LaPdSbO6 (P312), N on O's site; r²SCAN with HSE06 band edges; (0/-1) CTL above the VBM 2.50 eV; (0/-1) CTL below the CBM 1.05 eV
4BS (tetrabasic lead sulfate), O vacancy (VO), Wyckoff 4e, x = 0.14, y = 0.67, z = 0.21; r²SCAN with HSE06 band edges (remark: further charges may be stable); (+2/0) CTL above the VBM 2.15 eV; (+2/0) CTL below the CBM 1.30 eV
Ag$_5$CsTe$_3$ (No. 136), Nd substitutional on Ag, site 4g at 0.18 0.82 0; r²SCAN+rVV10 with HSE06 band edges (remark: further charges may be stable; 4f levels left out); (+2/+1) CTL above the VBM 0.48 eV; (+2/+1) CTL below the CBM 0.05 eV; (+1/0) CTL above the VBM 0.51 eV; (+1/0) CTL below the CBM 0.01 eV
HgAg2GeS4 (Pc), F atom occupying a S lattice site (FS), on the 2a site, fractional coordinates 0.37, 0.33, 0.27; HSE06; (+1/0) CTL above the VBM 1.52 eV; (+1/0) CTL below the CBM 0.01 eV
orthorhombic potassium calcium fluoride (Pnma), La atom occupying a Ca lattice site (LaCa); HSE06; (+1/0) CTL above the VBM 8.27 eV; (+1/0) CTL below the CBM 0.69 eV; (0/-1) CTL above the VBM 8.86 eV; (0/-1) CTL below the CBM 0.11 eV
BeCdSe2 (Pna21), Cd self-interstitial (Cd_i); r²SCAN with HSE06 band edges; (+2/+1) CTL above the VBM 1.84 eV; (+2/+1) CTL below the CBM 0.98 eV; (+1/0) CTL above the VBM 2.16 eV; (+1/0) CTL below the CBM 0.65 eV; (0/-1) CTL above the VBM 2.78 eV; (0/-1) CTL below the CBM 0.03 eV
glassy LaAlO (atomic ratio La:Al:O = 20:20:60), Na in an interstitial position (Na_i), site-averaged; r²SCAN (remark: the same calculation in HSE06 failed its lab check; a learned potential made the glass); (+1/0) CTL above the VBM 3.90 eV
4H-silicon carbide (P63mc), S–O complex (S_C–O_i); HSE06 (remark: S_C–O_i(+2) is lower with its parts further apart); (+2/0) CTL above the VBM 1.43 eV; (+2/0) CTL below the CBM 1.71 eV